Task: estimate the r²SCAN+rVV10 result for orthorhombic TcP3(100) grown on rhombohedral Al2O3(11-23), fit 2.
Answer: work of interfacial separation 1.01 J/m^2, minimum distance across the interface d_min 1.65 angstrom and interface dipole barrier 0.360 eV

Task: estimate the HSE result for EuFrI3 (Cmcm).
Answer: calculated Eg^dir 3.17 eV and calculated Eg^SOC 2.85 eV

Task: estimate the r²SCAN+rVV10 result for C14H20N2O10 (P-1).
Answer: incompressibility 16 GPa

Q: What does GGA-PBEsol give for Nb3Au (Pm-3n) (+0.5% biaxial strain in the (110) plane)?
A: The D(E) averaged from about 0.2 eV below to about 0.2 eV above EF is 1.396 states/eV per atom, the strain-induced change in total energy is 0.792 meV per atom and the average in-plane normal stress (+ tensile, − compressive) is 1.399 GPa.